Calculated properties

We ran DFT (r2SCAN) on Al1 Cu1 Mg1 (Imma) and found that its unit cell volume (Z = 4) is 186.7 Å³.

When lanarkite-type lead oxymolybdate is calculated with DFT-PBEsol, the cell volume (Z = 4) is 548.4 Å³ and the volume per atom is 17.14 Å³.

We ran MACE-MPA-0 (machine-learned potential) on O9 Pb1 Si4 (C2) and found that its volume of the unit cell is 321.1 Å³, its number of formula units Z is 2 and its volume per atom is 11.47 Å³.

We ran DFT-PBEsol on Mo2 N10 Rb1 Ta7 (P-6m2) and found that its volume of the conventional unit cell is 219.4 Å³, its number of atoms in the cell is 20 and its volume per atom is 10.97 Å³.

When HfNb2N3 (P4/mmm) is calculated with DFT (r2SCAN), the volume of the conventional unit cell (12 atoms) is 132.0 Å³.

We ran PET-OMAD-S (machine-learned potential) on K1 Li1 Sb1 Tl1 (R3m) and found that its unit-cell volume (hexagonal axes) is 373.9 Å³, its number of formula units Z is 3 and its volume per atom is 31.16 Å³.

When GdAu3 (Fm-3m) is calculated with DFT-PBE, the cell volume V is 335.5 Å³ and the number of atoms in the cell is 16.

We ran DFT (r2SCAN) on B1 In1 Ti3 (Pm-3m) and found that its unit-cell volume (5 atoms) is 80.65 Å³.

We ran revTPSS on Al2 Mo1 Rh1 Ru2 (P4mm) and found that its conventional cell volume (Z = 1) is 81.67 Å³.

We ran DFT-PBEsol on fluorite-type barium dichloride and found that its unit cell volume (Z = 4) is 380.2 Å³ and its volume per atom is 31.68 Å³.

When Pt1 Si1 Ti1 (F-43m) is calculated with DFT (LDA), the volume of the conventional unit cell (Z = 4) is 195.3 Å³.

We ran DFT-PBE on Pt1 Rh3 (P-6m2) and found that its volume of the conventional unit cell is 58.18 Å³ and its number of formula units Z is 1.

When Al2 In3 N2 P3 (R3m) is calculated with PET-OMat-S+D3(BJ) (machine-learned potential), the unit cell volume (hexagonal axes) is 572.9 Å³, the number of formula units Z is 3 and the volume per atom is 19.10 Å³.

When Ag (metallic silver) is calculated with DFT (LDA), the unit cell volume is 64.25 Å³ and the number of atoms in the cell is 4.

We ran r²SCAN+rVV10 on TlSbS2 (thallium antimony disulfide) (R-3m) and found that its volume of the conventional unit cell (hexagonal axes) is 305.6 Å³, its number of atoms in the cell is 12 and its volume per atom is 25.47 Å³.

We ran SevenNet-l3i5 (machine-learned potential) on IrNiCuAl3 (P4mm) and found that its unit cell volume is 79.02 Å³, its number of atoms in the cell is 6 and its volume per atom is 13.17 Å³.